1. ordered Hf0.5Ti0.5O2 (I4_1md, tetragonal), free carriers (electrons): HSE06 + SOC (S²σ/τ)_max at room temperature 35 ×10¹⁰ W/(m K² s), (S²σ/τ)_max at T = 600 K 51 ×10¹⁰ W/(m K² s), (S²σ/τ)_max at T = 900 K 54 ×10¹⁰ W/(m K² s)